Calculated properties

## K2CdSnI6 (R3, rhombohedral)
AM05 results
effective mass of electrons: 0.36 m_0

## Bi2W3O10(TeO3)2 (C2/c)
r2SCAN results
effective mass of electrons: 4.80 m_0

## C5H8S2 (P21/c)
r2SCAN+rVV10 results
effective mass of electrons: 3.20 m_0

## SrCaS2O8 (R-3), -1.6% uniaxial strain along [0001]
r2SCAN results
effective mass of electrons: 0.49 m_0